monoclinic HfO2 in P21/c, Al-Al pair (Al(Hf)–Al(Hf)) by HSE06 => binding energy (positive if they attract) (Fermi level at mid-gap) -0.02 eV, binding energy (positive if they attract) (Fermi level at the conduction band's bottom) -0.02 eV, binding energy (positive if they attract) (between neutral defects) 1.85 eV